Calculated properties

Compound & Space group & Theory & Result \\
\hline
RbPbI3 & Pnma, #62 & DFT-PBE & conventional cell volume (20 atoms) 927.5 Å³; volume per atom 46.38 Å³ \\
Ba4Ir2O9 & P-3m1, #164 & DFT (r2SCAN) & unit cell volume 238.7 Å³; number of formula units Z 1 \\
GaGeTe & R-3m & r2SCAN+rVV10 & cell volume (hexagonal axes, 18 atoms) 500.0 Å³ \\
Cu4WO5 & P42nm, #102 & DFT (r2SCAN) & unit cell volume 260.2 Å³; number of formula units Z 2; volume per atom 13.01 Å³ \\
VMo2 & I4/mmm, #139 & hybrid DFT (HSE06) & volume of the conventional unit cell 87.13 Å³; number of formula units Z 2; volume per atom 14.52 Å³ \\
Ag3In4Sb & Pm & PET-MAD-S 1.6 (machine-learned potential) & conventional cell volume (Z = 1) 190.0 Å³ \\
Hg2TeS & P-4m2, #115 & PET-OMat-S+D3(BJ) (machine-learned potential) & conventional cell volume 121.6 Å³; number of formula units Z 1; volume per atom 30.39 Å³ \\
AlInO3 & R3c, #161 & PET-OMat-S (machine-learned potential) & unit cell volume (hexagonal axes, 30 atoms) 316.3 Å³ \\